Calculations on holes in Ag2BeGeSe4 (space group I-4) with r2SCAN + SOC (remark: The undoped crystal's own electrons and holes change the coefficient by 10 μV/K or more up to 10¹⁸ per cm³ at 900 K, and the second set's often at heavier doping and lower temperature too. Those values hang on the gap, and on giving electrons and holes the same relaxation time. r2SCAN usually makes a gap too narrow. HSE06 gives these bands a gap of 1.63 eV) yield a (PF/τ)_max (300 K, abs(S) ≥ 100 μV/K) of 22 ×10¹⁰ W/(m K² s).

Calculations on tetragonal V4Rh5As5 (space group I-4, tetragonal) with r2SCAN meta-GGA yield an average electron effective mass of 1.10 m_0.

Calculations on Fe4Co3Al (space group Im-3m) with r2SCAN meta-GGA yield a calculated E_g of 0.00 eV.

Calculations on Mg on Y's site in Y(CN2)F (space group P21/m) with r2SCAN with HSE06 band edges (remark: further charges may be stable) yield a zero-phonon line for electron capture in charge state 0 of 3.69 eV, a reorganisation energy λ for electron capture by a centre of charge 0 of 0.85 eV, an average phonon energy for electron capture in charge state 0 of 58 meV, a lower bound on the Huang–Rhys factor S for electron capture in charge state 0 of 14.8, a classical barrier for nonradiative electron capture in the 0 charge state of 2.36 eV and a PL peak position for radiative electron capture by the 0 charge state of 2.84 eV.

Calculations on triclinic SrGaS3 (space group P-1, triclinic) with HSE06 hybrid DFT yield a calculated E_g^dir of 3.76 eV and a calculated fundamental gap including spin–orbit effects of 3.43 eV.

With r2SCAN meta-GGA, we obtain for monoclinic La4RhPtAu2 (space group P2/m, monoclinic) a 400–700 nm absorption cross section per volume of a sphere in water in the small-particle limit of 23 μm²/μm³ and a 700–1350 nm absorption cross section per volume of a sphere in water in the small-particle limit of 3.9 μm²/μm³.

With HSE06 hybrid DFT, we obtain for monoclinic Rb2BrCl4 (space group P2_1/m, monoclinic) a calculated E_g of 0.00 eV.

With r2SCAN+rVV10, we obtain for tetragonal Sn(101) grown on monoclinic ZrTe3(001), fit 2 an ideal work of separation (W_sep) of 0.654 J/m², a shortest nearest-neighbour distance across the interface of 3.06 Å and a contact potential difference of -0.822 eV.

With mBJ, we obtain for HgZn3S2Se2 (space group R3m) a hole effective mass m_h* harmonically averaged over directions of 0.503 m_0.

With r2SCAN meta-GGA, we obtain for amorphous Ni48Mo22Si21P9 (remark: a learned potential made the glass) a mass density (ρ) of 7.894 g/cm³, a mean coordination number ⟨r⟩ of 11.723, a bond length (mean) of 2.569 Å and a formation energy per atom (E_form) of -0.307 eV/atom.

With Boltzmann equation in the hybrid HSE06, we obtain for monoclinic Pt3IrS8 (space group P2/m, monoclinic) (temperature: 300) an average κ_L at 300 K (HSE06, BTE) of 41.82 W/(m K), a lowest directional lattice thermal conductivity at 300 K from the Boltzmann transport equation with HSE06 of 4.17 W/(m K), a ratio of largest to smallest principal lattice thermal conductivity at 300 K from the phonon Boltzmann equation at the HSE06 level of 21.47, a phonon ⟨Γ/ω⟩ at 300 K (HSE06, BTE) of 0.28 % and a relative coherence contribution to the lattice thermal conductivity at 300 K (BTE, HSE06) of 0.43 %.

Calculations on trigonal KLaSnF6 (space group P3, trigonal) with PET-MAD-S 1.6 (machine-learned potential) yield a Hill shear modulus of 21.35 GPa, an aggregate Young's modulus Y (VRH) of 56.37 GPa, an elastic stiffness c11 of 72.42 GPa, an elastic stiffness c12 of 39.84 GPa, an elastic stiffness c13 of 35.98 GPa and an elastic stiffness c33 of 107.5 GPa.